DFT results

With SevenNet-l3i5 (machine-learned potential), we obtain for GdLa2O4Cl [P4/mmm] a unit cell volume of 153.8 Å³ and a number of formula units Z of 1.

Calculations on NaBF4 [P3121] with DFT-PBE yield a unit cell volume (Z = 3) of 233.6 Å³ and a volume per atom of 12.98 Å³.

With DFT-PBEsol, we obtain for L12 LaTl3 a unit cell volume of 110.1 Å³ and a number of atoms in the cell of 4.

Calculations on rock-salt strontia with DFT-PBEsol yield a unit cell volume (Z = 4) of 134.4 Å³ and a volume per atom of 16.80 Å³.